Q: What does r2SCAN give for Au<sub>2</sub>SnZn<sub>2</sub> (I4/mmm)?
A: The intraband plasma frequency is 6.91 eV, the root-mean-square Fermi velocity is 11.3 ×10⁵ m/s, the product of electrical resistivity ρ and carrier mean free path λ is 12.0 ×10⁻¹⁶ Ω m², the minimum plasma frequency is 5.09 eV, the largest principal plasma frequency is 7.66 eV and the ρλ along the most favorable axis is 10.1 ×10⁻¹⁶ Ω m².

Task: estimate the r2SCAN result for Au<sub>2</sub>GaY<sub>3</sub> (P4/mmm).
Answer: intraband plasma frequency 4.22 eV, root-mean-square Fermi velocity 5.44 ×10⁵ m/s, product of electrical resistivity ρ and carrier mean free path λ 16.1 ×10⁻¹⁶ Ω m², minimum plasma frequency 3.86 eV, largest principal plasma frequency 4.38 eV and ρλ along the most favorable axis 15.2 ×10⁻¹⁶ Ω m²

Task: estimate the r2SCAN+rVV10 result for La<sub>5</sub>SSb<sub>4</sub> (Immm).
Answer: intraband plasma frequency 2.63 eV, root-mean-square Fermi velocity 5.56 ×10⁵ m/s, product of electrical resistivity ρ and carrier mean free path λ 41.3 ×10⁻¹⁶ Ω m², minimum plasma frequency 2.33 eV, largest principal plasma frequency 2.79 eV and ρλ along the most favorable axis 37.2 ×10⁻¹⁶ Ω m²

Q: What does r2SCAN give for Fe<sub>8</sub>MoW<sub>3</sub> (P3m1)?
A: The intraband plasma frequency is 2.84 eV, the root-mean-square Fermi velocity is 2.44 ×10⁵ m/s, the product of electrical resistivity ρ and carrier mean free path λ is 15.8 ×10⁻¹⁶ Ω m², the minimum plasma frequency is 2.82 eV, the largest principal plasma frequency is 2.85 eV and the ρλ along the most favorable axis is 15.2 ×10⁻¹⁶ Ω m².

Task: estimate the r2SCAN result for CePdZn (P-62m).
Answer: intraband plasma frequency 2.55 eV, root-mean-square Fermi velocity 2.29 ×10⁵ m/s, product of electrical resistivity ρ and carrier mean free path λ 19.8 ×10⁻¹⁶ Ω m², minimum plasma frequency 2.12 eV, largest principal plasma frequency 3.24 eV and ρλ along the most favorable axis 12.0 ×10⁻¹⁶ Ω m²

Task: estimate the r2SCAN result for Ge<sub>2</sub>La<sub>5</sub>Pd<sub>2</sub> (Cmce).
Answer: intraband plasma frequency 1.96 eV, root-mean-square Fermi velocity 2.12 ×10⁵ m/s, product of electrical resistivity ρ and carrier mean free path λ 29.6 ×10⁻¹⁶ Ω m², minimum plasma frequency 1.68 eV, largest principal plasma frequency 2.20 eV and ρλ along the most favorable axis 24.6 ×10⁻¹⁶ Ω m²

Task: estimate the r2SCAN result for BaMgZn (P-62m).
Answer: intraband plasma frequency 3.11 eV, root-mean-square Fermi velocity 3.94 ×10⁵ m/s, product of electrical resistivity ρ and carrier mean free path λ 22.0 ×10⁻¹⁶ Ω m², minimum plasma frequency 2.79 eV, largest principal plasma frequency 3.67 eV and ρλ along the most favorable axis 15.2 ×10⁻¹⁶ Ω m²

Q: What does r2SCAN give for LiPdPt6 (Fm-3m)?
A: The intraband plasma frequency is 6.28 eV, the root-mean-square Fermi velocity is 4.46 ×10⁵ m/s and the product of electrical resistivity ρ and carrier mean free path λ is 6.47 ×10⁻¹⁶ Ω m².

Task: estimate the r2SCAN result for La<sub>2</sub>MgS<sub>3</sub> (P-3m1).
Answer: intraband plasma frequency 3.15 eV, root-mean-square Fermi velocity 5.74 ×10⁵ m/s, product of electrical resistivity ρ and carrier mean free path λ 31.3 ×10⁻¹⁶ Ω m², minimum plasma frequency 0.65 eV, largest principal plasma frequency 3.83 eV and ρλ along the most favorable axis 21.2 ×10⁻¹⁶ Ω m²

Q: What does r2SCAN give for Al<sub>3</sub>La<sub>4</sub>O<sub>10</sub> (I4/mmm)?
A: The intraband plasma frequency is 1.58 eV, the root-mean-square Fermi velocity is 2.71 ×10⁵ m/s, the product of electrical resistivity ρ and carrier mean free path λ is 66.1 ×10⁻¹⁶ Ω m², the minimum plasma frequency is 0.31 eV, the largest principal plasma frequency is 1.93 eV and the ρλ along the most favorable axis is 45.3 ×10⁻¹⁶ Ω m².

Task: estimate the r2SCAN result for GeNb<sub>2</sub>Ni<sub>2</sub>Si (Pmc2<sub>1</sub>).
Answer: intraband plasma frequency 2.47 eV, root-mean-square Fermi velocity 2.27 ×10⁵ m/s, product of electrical resistivity ρ and carrier mean free path λ 19.6 ×10⁻¹⁶ Ω m², minimum plasma frequency 1.95 eV, largest principal plasma frequency 2.91 eV and ρλ along the most favorable axis 13.5 ×10⁻¹⁶ Ω m²

Q: What does r2SCAN give for Nb<sub>3</sub>Se<sub>6</sub>V (P6<sub>3</sub>22)?
A: The intraband plasma frequency is 0.66 eV, the root-mean-square Fermi velocity is 2.42 ×10⁵ m/s, the product of electrical resistivity ρ and carrier mean free path λ is 328 ×10⁻¹⁶ Ω m², the minimum plasma frequency is 0.60 eV, the largest principal plasma frequency is 0.76 eV and the ρλ along the most favorable axis is 220 ×10⁻¹⁶ Ω m².

Q: What does r2SCAN give for La<sub>2</sub>LiP<sub>3</sub>Rh<sub>4</sub> (P-4m2)?
A: The intraband plasma frequency is 2.63 eV, the root-mean-square Fermi velocity is 3.63 ×10⁵ m/s, the product of electrical resistivity ρ and carrier mean free path λ is 28.6 ×10⁻¹⁶ Ω m², the minimum plasma frequency is 1.71 eV, the largest principal plasma frequency is 2.99 eV and the ρλ along the most favorable axis is 22.3 ×10⁻¹⁶ Ω m².

Q: What does r2SCAN give for Au<sub>2</sub>CaEuGe<sub>2</sub> (Imm2)?
A: The intraband plasma frequency is 2.93 eV, the root-mean-square Fermi velocity is 4.50 ×10⁵ m/s, the product of electrical resistivity ρ and carrier mean free path λ is 29.6 ×10⁻¹⁶ Ω m², the minimum plasma frequency is 2.69 eV, the largest principal plasma frequency is 3.06 eV and the ρλ along the most favorable axis is 22.3 ×10⁻¹⁶ Ω m².

Q: What does r2SCAN give for Al<sub>4</sub>AuLa (Cmcm)?
A: The intraband plasma frequency is 3.99 eV, the root-mean-square Fermi velocity is 7.00 ×10⁵ m/s, the product of electrical resistivity ρ and carrier mean free path λ is 23.6 ×10⁻¹⁶ Ω m², the minimum plasma frequency is 3.68 eV, the largest principal plasma frequency is 4.19 eV and the ρλ along the most favorable axis is 21.9 ×10⁻¹⁶ Ω m².

Q: What does r2SCAN give for NiPd<sub>2</sub> (Pnma)?
A: The intraband plasma frequency is 5.16 eV, the root-mean-square Fermi velocity is 4.41 ×10⁵ m/s, the product of electrical resistivity ρ and carrier mean free path λ is 11.4 ×10⁻¹⁶ Ω m², the minimum plasma frequency is 5.05 eV, the largest principal plasma frequency is 5.35 eV and the ρλ along the most favorable axis is 10.6 ×10⁻¹⁶ Ω m².

Q: What does r2SCAN give for Zr4RhPd (P4/mmm)?
A: The intraband plasma frequency is 4.04 eV, the root-mean-square Fermi velocity is 4.01 ×10⁵ m/s, the product of electrical resistivity ρ and carrier mean free path λ is 13.2 ×10⁻¹⁶ Ω m², the minimum plasma frequency is 3.34 eV, the largest principal plasma frequency is 4.34 eV and the ρλ along the most favorable axis is 11.7 ×10⁻¹⁶ Ω m².

Q: What does r2SCAN give for MnS<sub>4</sub>ScZn (Imma)?
A: The intraband plasma frequency is 1.54 eV, the root-mean-square Fermi velocity is 3.24 ×10⁵ m/s, the product of electrical resistivity ρ and carrier mean free path λ is 69.6 ×10⁻¹⁶ Ω m², the minimum plasma frequency is 1.38 eV, the largest principal plasma frequency is 1.82 eV and the ρλ along the most favorable axis is 52.4 ×10⁻¹⁶ Ω m².

Q: What does r2SCAN give for NbZn<sub>3</sub>Zr<sub>4</sub> (P4/mmm)?
A: The intraband plasma frequency is 3.70 eV, the root-mean-square Fermi velocity is 3.60 ×10⁵ m/s, the product of electrical resistivity ρ and carrier mean free path λ is 13.8 ×10⁻¹⁶ Ω m², the minimum plasma frequency is 2.27 eV, the largest principal plasma frequency is 4.24 eV and the ρλ along the most favorable axis is 10.8 ×10⁻¹⁶ Ω m².

Q: What does r2SCAN give for In<sub>2</sub>LaMg<sub>2</sub> (I4/mmm)?
A: The intraband plasma frequency is 3.49 eV, the root-mean-square Fermi velocity is 6.31 ×10⁵ m/s, the product of electrical resistivity ρ and carrier mean free path λ is 28.2 ×10⁻¹⁶ Ω m², the minimum plasma frequency is 2.67 eV, the largest principal plasma frequency is 3.83 eV and the ρλ along the most favorable axis is 24.9 ×10⁻¹⁶ Ω m².

Task: estimate the r2SCAN result for AgY<sub>2</sub>Zn<sub>16</sub> (R3m).
Answer: intraband plasma frequency 3.83 eV, root-mean-square Fermi velocity 5.66 ×10⁵ m/s, product of electrical resistivity ρ and carrier mean free path λ 20.8 ×10⁻¹⁶ Ω m², minimum plasma frequency 3.80 eV, largest principal plasma frequency 3.84 eV and ρλ along the most favorable axis 20.0 ×10⁻¹⁶ Ω m²

Task: estimate the r2SCAN result for Ag<sub>3</sub>In<sub>2</sub>Y (C2/m).
Answer: intraband plasma frequency 3.87 eV, root-mean-square Fermi velocity 5.48 ×10⁵ m/s, product of electrical resistivity ρ and carrier mean free path λ 19.9 ×10⁻¹⁶ Ω m², minimum plasma frequency 2.98 eV, largest principal plasma frequency 4.45 eV and ρλ along the most favorable axis 16.0 ×10⁻¹⁶ Ω m²

Task: estimate the r2SCAN result for Ti2SiSb3 (P-4m2).
Answer: intraband plasma frequency 2.86 eV, root-mean-square Fermi velocity 4.16 ×10⁵ m/s, product of electrical resistivity ρ and carrier mean free path λ 26.0 ×10⁻¹⁶ Ω m², minimum plasma frequency 1.44 eV, largest principal plasma frequency 3.36 eV and ρλ along the most favorable axis 19.0 ×10⁻¹⁶ Ω m²

Task: estimate the r2SCAN result for Ca8Cu2Au (Cm).
Answer: intraband plasma frequency 2.59 eV, root-mean-square Fermi velocity 3.18 ×10⁵ m/s, product of electrical resistivity ρ and carrier mean free path λ 25.1 ×10⁻¹⁶ Ω m², minimum plasma frequency 2.40 eV, largest principal plasma frequency 2.70 eV and ρλ along the most favorable axis 23.4 ×10⁻¹⁶ Ω m²